{"compound": "B20 CoGe", "space_group": "P213", "method": "MACE-MPA-0 (machine-learned potential)", "conventional cell volume (Z = 4) [Å³]": 99.14, "volume per atom [Å³]": 12.39}
{"compound": "HfVO4", "space_group": "R-3m", "method": "DFT (PBEsol)", "conventional cell volume (hexagonal axes, Z = 3) [Å³]": 173.1}
{"compound": "NaCuCl2", "space_group": "Pnma", "method": "DFT (r2SCAN)", "conventional cell volume (16 atoms) [Å³]": 364.2}
{"compound": "Tl3H2F", "space_group": "I4/mmm", "method": "SevenNet-0 (machine-learned potential)", "conventional cell volume (Z = 2) [Å³]": 285.1, "volume per atom [Å³]": 23.76}
{"compound": "Lu6O3N2", "space_group": "C2/m", "method": "SevenNet-l3i5 (machine-learned potential)", "conventional cell volume (Z = 2) [Å³]": 311.8}
{"compound": "Nb2CoB2", "space_group": "P4/mnc", "method": "DFT (PBE)", "conventional cell volume (20 atoms) [Å³]": 228.2}
{"compound": "RbCu2MnCl8", "space_group": "P-1", "method": "r²SCAN+U+rVV10", "conventional cell volume [Å³]": 293.6, "number of atoms in the cell": 12}
{"compound": "In2AlP3", "space_group": "I-4m2", "method": "DFT (LDA)", "conventional cell volume [Å³]": 275.9, "number of formula units Z": 2}
{"compound": "Mg2CdO3", "space_group": "P-3m1", "method": "DFT (r2SCAN)", "conventional cell volume (Z = 1) [Å³]": 63.24, "volume per atom [Å³]": 10.54}
{"compound": "ZnGa6Sn", "space_group": "P-1", "method": "DFT (r2SCAN)", "conventional cell volume [Å³]": 154.0, "number of atoms in the cell": 8, "volume per atom [Å³]": 19.25}
{"compound": "USrO4", "space_group": "R-3m", "method": "revTPSS", "conventional cell volume (hexagonal axes) [Å³]": 248.1, "number of formula units Z": 3, "volume per atom [Å³]": 13.78}
{"compound": "Heusler HfNi2Al", "space_group": "Fm-3m", "method": "HISS", "conventional cell volume (Z = 4) [Å³]": 220.0, "volume per atom [Å³]": 13.75}
{"compound": "Y2InAs", "space_group": "I41/amd", "method": "DFT (r2SCAN)", "conventional cell volume (16 atoms) [Å³]": 438.7}
{"compound": "Sc5Bi3O4S8", "space_group": "Imm2", "method": "r²SCAN+D3(BJ)", "conventional cell volume (Z = 2) [Å³]": 752.7}
{"compound": "Nb4VMo", "space_group": "P-3m1", "method": "DFT (r2SCAN)", "conventional cell volume [Å³]": 101.4, "number of formula units Z": 1}
{"compound": "In2Al2N3Sb", "space_group": "Pm", "method": "DFT (r2SCAN)", "conventional cell volume (8 atoms) [Å³]": 133.0, "volume per atom [Å³]": 16.63}